Simulation summary

Pd2CuAl3 in P4/mmm
functional: r2SCAN+rVV10
volume of the unit cell (6 atoms): 82.09 Å³
volume per atom: 13.68 Å³

BaHfF6 in P-31c
functional: HSE06
volume of the unit cell (16 atoms): 381.3 Å³
volume per atom: 23.83 Å³

K₂LiBi in No. 63
functional: SCAN
volume of the unit cell: 595.3 Å³
number of formula units Z: 4
volume per atom: 37.21 Å³

Ba₃LaMo₃O₁₂ in No. 2
functional: r2SCAN+U
volume of the unit cell: 528.6 Å³
number of atoms in the cell: 38

La₂CdS₄ in No. 227
functional: r²SCAN
volume of the unit cell: 1618 Å³
number of atoms in the cell: 56
volume per atom: 28.89 Å³

Sc₂MgO₄ in No. 160
functional: HSE06
volume of the unit cell (hexagonal axes): 255.9 Å³
number of atoms in the cell: 21
volume per atom: 12.18 Å³

Na₂HgSiO₄ in No. 7
functional: HSEsol
volume of the unit cell (16 atoms): 219.5 Å³

BeGa₂O₄ in No. 227
functional: r²SCAN
volume of the unit cell (Z = 8): 504.6 Å³

RbZnGaBr₆ in No. 149
functional: r²SCAN
volume of the unit cell (Z = 1): 300.5 Å³
volume per atom: 33.39 Å³

ordered AlP₀.₄As₀.₂Sb₀.₄ in No. 119
functional: r²SCAN
volume of the unit cell (20 atoms): 486.1 Å³

ScMnFe₄ in No. 216
functional: r2SCAN+rVV10
volume of the unit cell (24 atoms): 331.4 Å³
volume per atom: 13.81 Å³

CaTbScO₄ in No. 62
functional: r²SCAN
volume of the unit cell: 352.0 Å³
number of atoms in the cell: 28
volume per atom: 12.57 Å³

Sc₃GaAlN₅ in No. 44
functional: r²SCAN
volume of the unit cell: 209.3 Å³
number of formula units Z: 2

In₅GaN₆ in No. 156
functional: PET-MAD-S 1.6 (machine-learned potential)
volume of the unit cell: 178.3 Å³
number of atoms in the cell: 12

Ba₂Al₃NiGe₄ in No. 21
functional: r²SCAN
remark: doubtful: it relaxed to a cell whose proportions differ from the given one's by over 8%
volume of the unit cell: 452.7 Å³
number of atoms in the cell: 20

K2Si4O9 in P63/m
functional: PET-MAD (a learned potential that was trained on r2SCAN), at its own relaxed structure and not DFT's
volume of the unit cell (Z = 2): 360.9 Å³

HfGeO4 in I41/a
functional: r²SCAN
volume of the unit cell: 247.9 Å³
number of formula units Z: 4

ordered Fe₂Si₁.₅Ge₁.₅ in No. 21
functional: r²SCAN
volume of the unit cell (40 atoms): 501.5 Å³
volume per atom: 12.54 Å³

Sr₃Cu₂In₇ in No. 166
functional: r²SCAN
volume of the unit cell (hexagonal axes, 36 atoms): 918.4 Å³

CaTi₂O₅ in No. 59
functional: r²SCAN
volume of the unit cell: 205.1 Å³
number of atoms in the cell: 16

Hg₂Nb₂O₇ in No. 15
functional: r²SCAN
volume of the unit cell: 601.0 Å³
number of atoms in the cell: 44
volume per atom: 13.66 Å³

ICl3 in P-1
functional: r2SCAN+rVV10
volume of the unit cell (8 atoms): 236.1 Å³

stannite copper zinc germanium sulfide in No. 121
functional: r²SCAN
volume of the unit cell: 296.6 Å³
number of atoms in the cell: 16

Ni₁₂Ir₄Ge₁₀BAs₅ in No. 1
functional: r2SCAN-L
volume of the unit cell: 453.8 Å³
number of formula units Z: 1

ordered In₂Sn₀.₅Ge₀.₅S in No. 82
functional: HISS
volume of the unit cell (16 atoms): 460.5 Å³

BaSr₂Ti₃O₉ in No. 164
functional: r²SCAN
volume of the unit cell: 183.8 Å³
number of formula units Z: 1

Al2B3 in R-3m
functional: r²SCAN
volume of the unit cell (hexagonal axes): 278.1 Å³
number of atoms in the cell: 30

Ni₅Pt₃Pd₆Al₂ in No. 5
functional: r²SCAN
volume of the unit cell (32 atoms): 432.7 Å³
volume per atom: 13.52 Å³

MnPd₃Ni₁₂ in No. 123
functional: GGA-PBEsol
volume of the unit cell: 181.8 Å³
number of atoms in the cell: 16
volume per atom: 11.36 Å³

Fe₃Co in No. 10
functional: PET-OMat-S (machine-learned potential)
volume of the unit cell (4 atoms): 46.02 Å³

Sn₂LaTaO₆ in No. 148
functional: HSE06
volume of the unit cell (hexagonal axes, 30 atoms): 462.5 Å³

Zn₅Sn₂Si₃N₁₀ in No. 82
functional: r2SCAN+rVV10
volume of the unit cell: 908.8 Å³
number of formula units Z: 4